W$_{7}$Nb (P2/m, monoclinic) by PET-MAD-S 1.6 (machine-learned potential) → volume of the conventional unit cell 129.5 Å³, number of formula units Z 1
HfZrGe2O8 (I-4) by SevenNet-0 (machine-learned potential) → unit cell volume (24 atoms) 256.4 Å³
half-Heusler HfRhSb (F-43m) by r²SCAN+rVV10 → volume of the unit cell (12 atoms) 243.6 Å³
Y$_{6}$S$_{5}$ (C2/m, monoclinic) by DFT-r2SCAN → unit cell volume 496.3 Å³, number of formula units Z 2
Sr2CoTeO6 (P21/c) by r²SCAN+U → unit cell volume 252.6 Å³, number of atoms in the cell 20
Nb2N (I41/amd) by DFT-r2SCAN → unit cell volume (Z = 4) 159.8 Å³, volume per atom 13.31 Å³
CuNiCoTi (Pmmm, orthorhombic) by DFT-r2SCAN → volume of the conventional unit cell 46.32 Å³, number of formula units Z 1
zinc silicon arsenide (R3m, rhombohedral) by DFT-r2SCAN → cell volume V (hexagonal axes, 12 atoms) 261.3 Å³